Computed values

Ga6As5Sb in Pmm2, Sn substituting for As (site 2 of 3), 1 in 20
functional: PBEsol+D3(BJ)
remark: doubtful: it includes the strain energy of another functional's geometry
substitutional energy: 1.22 eV

Sn5Te7 in P-3m1, Bi substituting for Sn (site 2 of 3), 1 in 15
functional: LDA
remark: doubtful: it includes the strain energy of another functional's geometry
substitutional energy: 0.09 eV